| compound | symmetry | theory | result |
|---|---|---|---|
| Co3Ir3Ni2Si4 | I-42m | hybrid DFT (HSE06) | unit cell volume 311.7 Å³; number of atoms in the cell 24; volume per atom 12.99 Å³ |
| Ga12Te9Se2S | P31m | PET-MAD-S 1.6+D3(BJ) (machine-learned potential) | unit cell volume (24 atoms) 683.9 Å³; volume per atom 28.49 Å³ |
| KScTe2 | Fd-3m | r2SCAN+rVV10 | unit cell volume 2028 Å³; number of formula units Z 16 |
| Sn (tin) | Fmmm | DFT (LDA) | unit cell volume (4 atoms) 103.3 Å³ |
| SrAg2Sn2 | P4/nmm | r2SCAN+rVV10+SOC | unit cell volume 250.0 Å³; number of atoms in the cell 10; volume per atom 25.00 Å³ |
| ErYCu2O2S2 | P4mm | DFT (r2SCAN) | unit cell volume (8 atoms) 119.6 Å³; volume per atom 14.95 Å³ |
| CdZn3Se2STe | Cm | PET-OMAD-S (machine-learned potential) | unit cell volume (16 atoms) 388.0 Å³ |
| TeSe2 | C2/m | r2SCAN+rVV10 | unit cell volume 192.7 Å³; number of atoms in the cell 6 |
| Na3AlAsP | C2/m | DFT (PBEsol) | unit cell volume 554.0 Å³; number of formula units Z 4; volume per atom 23.08 Å³ |
| Ta2Ru5Rh | Pbam | DFT (r2SCAN) | unit cell volume (16 atoms) 231.8 Å³; volume per atom 14.49 Å³ |
| NiPd5In2Sn4 | Immm | DFT (PBEsol) | unit cell volume (24 atoms) 468.5 Å³; volume per atom 19.52 Å³ |
| U2N2Te | P-3m1 | MACE-MPA-0 (machine-learned potential) | unit cell volume 95.38 Å³; number of formula units Z 1; volume per atom 19.08 Å³ |
| K2TeOF4 | Cmcm | r2SCAN+rVV10 | unit cell volume 537.3 Å³; number of formula units Z 4; volume per atom 16.79 Å³ |
| AlTaO4 (aluminum tantalate) | I-4m2 | DFT (r2SCAN) | unit cell volume 137.4 Å³; number of atoms in the cell 12 |
| CrWF6 | R-3 | r2SCAN+U | unit cell volume (hexagonal axes) 310.1 Å³; number of formula units Z 3 |
| WMoPt2 | Cmmm | DFT (PBEsol) | unit cell volume 119.9 Å³; number of formula units Z 2 |
| ScAlN2 | R-3m | SCAN | unit cell volume (hexagonal axes) 117.7 Å³; number of formula units Z 3; volume per atom 9.807 Å³ |
| Pt4Cu3Ag2 | Imm2 | PET-OMat-S (machine-learned potential) | unit cell volume (Z = 2) 268.2 Å³ |
| Ba4SbS2 | Cmcm | DFT (r2SCAN) | unit cell volume 1085 Å³; number of formula units Z 4 |
| Cs4AgI2Cl | P2/m | r2SCAN+rVV10 | unit cell volume 408.8 Å³; number of formula units Z 1 |
| NiSi2S5 | C2/m | r2SCAN+rVV10 | unit cell volume 683.8 Å³; number of formula units Z 4 |
| Y2SnGe2 | P4/mbm | DFT (r2SCAN) | unit cell volume 232.5 Å³; number of formula units Z 2 |
| GeBi2Te4 | R-3m | DFT (LDA) | unit cell volume (hexagonal axes) 645.3 Å³; number of formula units Z 3 |
| MnCuZn2Sb2 | P-4m2 | DFT (r2SCAN) | unit cell volume (Z = 1) 109.5 Å³ |
| Ni7AuAl4 | Pm | DFT (PBEsol) | unit cell volume (12 atoms) 141.8 Å³; volume per atom 11.82 Å³ |
| ScZn2BiO6 | R3 | DFT (r2SCAN) | unit cell volume (hexagonal axes, Z = 3) 349.8 Å³ |
| LiSiNO | Pmmn | DFT (r2SCAN) | unit cell volume 59.98 Å³; number of formula units Z 2; volume per atom 7.498 Å³ |
| CoNi2Be3 | P6_3/mmc | DFT (r2SCAN) | unit cell volume (12 atoms) 107.5 Å³; volume per atom 8.960 Å³ |
| Sc4SeSTe4 | Pm | PET-OMAD-S+D3(BJ) (machine-learned potential) | unit cell volume 250.6 Å³; number of formula units Z 1 |
| AlInGaBAs4 | Pm | hybrid DFT (HSE06) | unit cell volume 172.5 Å³; number of formula units Z 1 |
| Cd3ZnS4 | Cm | DFT (LDA) | unit cell volume 361.9 Å³; number of atoms in the cell 16; volume per atom 22.62 Å³ |
| CsAgF4 (cesium tetrafluoroargentate(III)) | I4/mcm | DFT (r2SCAN) | unit cell volume (24 atoms) 496.8 Å³ |